{"formula": "amorphous Ta62Cu23Ir8Pt7", "xc": "DFT (r2SCAN)", "remark": "a learned potential made the glass; some cells are partly ordered", "Fermi-level density of states [per eV per atom]": 0.70, "bare Sommerfeld coefficient [×10⁻⁴ k_B/K per atom]": 2.0}
{"formula": "a-Mg0.4B0.21Ti0.21Zr0.18", "xc": "DFT (r2SCAN)", "remark": "a learned potential made the glass; the alloy has partly unmixed", "Fermi-level density of states [per eV per atom]": 0.67, "bare Sommerfeld coefficient [×10⁻⁴ k_B/K per atom]": 1.9}
{"formula": "a-B0.4Mo0.34W0.16Ti0.1", "xc": "DFT (r2SCAN)", "remark": "a learned potential made the glass", "Fermi-level density of states [per eV per atom]": 0.45, "bare Sommerfeld coefficient [×10⁻⁴ k_B/K per atom]": 1.3}
{"formula": "a-Ta0.65Ni0.35", "xc": "DFT (r2SCAN)", "remark": "a learned potential made the glass", "Fermi-level density of states [per eV per atom]": 0.84, "bare Sommerfeld coefficient [×10⁻⁴ k_B/K per atom]": 2.4}